Calculated properties

According to PBE, Ba<sub>7</sub>Fe<sub>2</sub>Al<sub>2</sub>Si<sub>9</sub> (Fmm2) has a total spin moment of 0.00 μB per formula unit. According to r²SCAN, HfTiCoIn (P4mm) (remark: doubtful) has a total spin moment of 1.42 μB per formula unit. At the r2SCAN+rVV10 level, the copper iron titanium selenide Cu₂FeTiSe₄ (No. 121) shows a total spin moment of 0.00 μB per formula unit. At the r²SCAN level, Sr2BiMgO6 (P21/c) shows a total spin moment of 1.0 μB per formula unit. According to HSE06+D3, CuAlGe2P4 (I-42m) has a total spin moment of 0.00 μB per formula unit. At the r²SCAN level, MgCo<sub>2</sub>Ti<sub>9</sub>I<sub>6</sub> (Pmm2) (remark: the magnetic order is undecided) shows a total spin moment of 2.37 μB per formula unit. According to PBE+U, RbNa<sub>7</sub>Co<sub>2</sub>O<sub>6</sub> (C2/m) has a total spin moment of 0.00 μB per formula unit. According to HSE06, Ti<sub>5</sub>FeN<sub>6</sub> (C2/m) (remark: not the ground state) has a total spin moment of 4.71 μB per formula unit. According to r²SCAN, KPaHf2N4 (R3m) has a total spin moment of 0.00 μB per formula unit. According to PBE, CaMgAg (Pnma) has a total spin moment of 0.00 μB per formula unit. According to HSE06+D3, LiAuCl2 (R-3m) has a total spin moment of 0.00 μB per formula unit. At the r²SCAN level, ScAl<sub>2</sub>Ge (I4/mmm) shows a total spin moment of 0.00 μB per formula unit. According to r2SCAN+rVV10, NaBaPo<sub>3</sub> (Cmcm) has a total spin moment of 0.00 μB per formula unit. According to r²SCAN, CsPbH<sub>3</sub> (Pm-3m) has a total spin moment of 0.00 μB per formula unit. At the r²SCAN level, Ni<sub>3</sub>Cu (Cmmm) shows a total spin moment of 1.76 μB per formula unit. According to PBEsol, TiCoAl2 (Fm-3m) (remark: another spin order may be lower) has a total spin moment of 1.38 μB per formula unit.